First-principles data

| compound | symmetry | method | result |
|---|---|---|---|
| C18H15N3O4 | P-1 | r2SCAN+rVV10 | effective mass of electrons at an angle of 7° to [10−1] 5.1 m_e; effective mass of electrons at an angle of 15° to [111] 11 m_e; m_e* at 24° from the (010) plane normal 37 m_e |
| N7P4Rb | Pnma | DFT (r2SCAN) | electron effective mass along c 0.54 m_e; electron effective mass along the a axis 1.0 m_e; electron effective mass along [010] 1.6 m_e |